Formula	Space group	Theory	Result
Ge1 Ti2	P4/nmm	r²SCAN+SOC	unit-cell volume (Z = 2) 97.46 Å³
IrAuCu4	Pmmm	PET-OMat-S (machine-learned potential)	unit cell volume (Z = 1) 80.56 Å³